Calculated properties

| formula | symmetry | system | theory | result |
|---|---|---|---|---|
| BaAg2Sn2 | I4/mmm | (103) surface | RPBE | ΔE_N (RPBE) 1.15 eV |
| cubic InP(110) on hexagonal InN(11-20) | - | - | r2SCAN+rVV10 | work per unit area to separate the interface into two free surfaces 1.19 J/m2; smallest cross-interface atomic separation 1.73 angstrom; dipole potential step across the interface 0.44 eV |